We ran PET-OMat-S (machine-learned potential) on CoCuInBi in Pmn2<sub>1</sub>, no. 31 and found that its unit cell volume is 146.6 Å³ and its number of formula units Z is 2.